Within r2SCAN+D3(BJ), TlGaSSe [P63mc, no. 186] is found to have a unit cell volume (8 atoms) of 205.9 Å³. Within DFT (r2SCAN), Y2ScPtC [Cmcm] is found to have a unit cell volume (Z = 4) of 403.8 Å³. Sb2Se2Te [R3m, no. 160] was studied in rev-vdW-DF2, where its unit cell volume (hexagonal axes) equals 432.3 Å³ and its number of atoms in the cell equals 15. Within DFT (PBEsol), RhCuAl [P3m1, no. 156] is found to have a unit cell volume of 39.62 Å³, a number of atoms in the cell of 3 and a volume per atom of 13.21 Å³.